Calculated properties

formula, symmetry, method, density of states within about 0.2 eV of the Fermi energy [states/eV per atom]
La3PdNi2, P4/mmm, LDA (VWN), 0.923